{"formula": "NbPd3Se4", "sg": "#215", "xc": "r²SCAN+rVV10", "Re εr at 633 nm wavelength": 3.4, "optical dielectric constant (imaginary part, 633 nm)": 3.4}